Calculations on Cs₃BrCl₂ [P-3m1] with LDA yield an energy of mixing ΔE_mix (reference states: CsCl and CsBr, both in space group Pm-3m) of 7.194 meV per atom.
Calculations on Li₃AuTe₂ [Pn-3m] with r2SCAN yield an enthalpy of formation of -0.85 eV atom⁻¹.
With r2SCAN, we obtain for BaPbCl4 [P4/mmm] an atomic volume of 30.7 A^3/atom.
With PBE, we obtain for the (110) surface of MgTiCu2 [P4/mmm] (8.8 Å film) (remark: doubtful) a DOS spin polarization near E_F of 7.20 %.
With r2SCAN, we obtain for K2Sr2ThO5 [C2/m] a r2SCAN full-QHA average linear CTE at 300 K of 14.7 ppm/°C, a fraction of the positive thermal expansion cancelled by negative-Grüneisen phonons at 300 K (r2SCAN) of 0.0 % and a mismatch in average coefficient of linear thermal expansion (CLTE) at 300 K against a reference of 17 × 10⁻⁶/K (r2SCAN) of 3.5 ppm/°C.
With PET-OMAD-S (machine-learned potential), we obtain for Zr₂NbCN₂ [I4mm] a bulk modulus of 247 GPa.
Calculations on CaMgZr2N4 [R-3m] with PBEsol yield a crystal density of 5.18 g/cm^3.
With time-dependent LDA, we obtain for SrHCl [P4/nmm] a main peak position of the TDDFT energy-loss function of 28.1 eV.
Calculations on HfNbO₄ [P-4m2] (at 5 GPa) with r2SCAN yield a density of states within about 0.2 eV of the Fermi energy of 0.650 states/eV per atom.
Calculations on KAu₃S₂ [P2₁3] with HSEsol yield a calculated lowest direct bandgap of 3.62 eV, a crystal density of 6.00 g/cm^3 and a decomposition energy (negative if stable) of 15 meV per atom.
With LDA, we obtain for KRbGe2O3 [R-3m] a lowest zone-center optical phonon frequency (negative if imaginary) of 62.03 cm^-1.
Calculations on BaLa₃Cr₃TiO₁₂ [Pmmm] with r²SCAN+U yield a crystal density of 6.61 g/cm^3 and a decomposition energy (negative if stable) of 26 meV per atom.
With r2SCAN, we obtain for BaGaH₅ [P6₃mc] an enthalpy of formation of -0.25 eV atom⁻¹.
Calculations on RbGeS₂ [C2/m] with r²SCAN+rVV10 yield a net magnetic moment μ of 0.00 μ_B/atom.
Calculations on CsAcMgTe₃ [Cmcm] with r2SCAN yield an enthalpy of formation of -1.55 eV atom⁻¹.
Calculations on NaSbO₃ [Cmcm] with r2SCAN yield a crystal density of 5.43 g/cm^3, a decomposition energy (negative if stable) of 52 meV per atom and a cohesive energy E_c of 4.17 eV atom⁻¹. Experimentally, NaSbO3 (brizziite, R-3) has a density of 4.82 g/cm³ (specific gravity).